With r²SCAN, we obtain for MgCrZn4 [F-43m, #216] a unit cell volume (Z = 4) of 364.6 Å³.
Calculations on TiMoRh3Co3 [P-4m2] with MACE-MPA-0 (machine-learned potential) yield a volume of the conventional unit cell (Z = 1) of 105.7 Å³.
Calculations on Cs2K2HgSb2 [R-3m, #166] with HSE yield a cell volume (hexagonal axes, 21 atoms) of 1076 Å³.
With r²SCAN+rVV10, we obtain for CuAsTe3 [Cmc2_1, #36] a volume of the unit cell of 556.4 Å³ and a number of formula units Z of 4.